Sr2TbPaS6 [P2_1/c] by r2SCAN+rVV10 shifted to the HSE06 gap (remark: 4f levels left out) → onset of direct absorption at 1 per μm 3.33 eV, calculated onset above band gap 0.13 eV, onset of direct absorption at 10 per μm 3.47 eV, direct absorption at 589 nm 0.00 per μm, efficiency of an ideal solar cell 0.5 μm thick by direct absorption 2.2 %
SrAl2(SeO3)4 [P-1] by r2SCAN shifted to the HSE06 gap → onset of direct absorption at 1 per μm 5.75 eV, calculated onset above band gap 0.09 eV, onset of direct absorption at 10 per μm 5.90 eV, direct absorption at 589 nm 0.00 per μm, efficiency of an ideal solar cell 0.5 μm thick by direct absorption 0.0 %
Li2InAlF6 [Imm2] by r2SCAN shifted to the HSE06 gap → onset of direct absorption at 1 per μm 5.36 eV, calculated onset above band gap 0.30 eV, onset of direct absorption at 10 per μm 5.40 eV, direct absorption at 589 nm 0.00 per μm, efficiency of an ideal solar cell 0.5 μm thick by direct absorption 0.0 %
LuGaO3 [P6_3cm] by r2SCAN shifted to the HSE06 gap → onset of direct absorption at 1 per μm 4.72 eV, calculated onset above band gap 0.10 eV, onset of direct absorption at 10 per μm 5.80 eV, direct absorption at 589 nm 0.00 per μm, efficiency of an ideal solar cell 0.5 μm thick by direct absorption 0.0 %